Mg2Hf2Zr [I4/mmm] / PBEsol / unit-cell volume: 217.7 Å³ / number of formula units Z: 2 / volume per atom: 21.77 Å³
Mg2NiSe4 [Imma, No. 74] / LDA / cell volume V: 596.6 Å³ / number of formula units Z: 4
BaPbCu4O4 [I-4m2] / SG4 / unit cell volume: 307.0 Å³ / number of formula units Z: 2 / volume per atom: 15.35 Å³
Zr2CSn [R-3m, No. 166] / vdW-DF2 / unit cell volume (hexagonal axes, 12 atoms): 234.7 Å³
ZnBe3Te4 [P-43m, No. 215] / r²SCAN+rVV10 / unit-cell volume: 190.5 Å³ / number of formula units Z: 1
Ni3AgCo2Sn2 [Pm, No. 6] / PET-OMat-S (machine-learned potential) / volume of the unit cell (8 atoms): 111.2 Å³
Ti6MoBi2 [P-62m, No. 189] / r2SCAN / unit cell volume (9 atoms): 172.2 Å³
SrNiO2 [Cmcm, No. 63] / PET-OMat-S (machine-learned potential) / conventional cell volume: 228.7 Å³ / number of atoms in the cell: 16